First-principles data

[r2SCAN] FeCoGe4 in P4/nbm: volume = 14.2 Å³ per atom
[r2SCAN] CuFeVO5 in Pnnm: volume = 13.5 Å³ per atom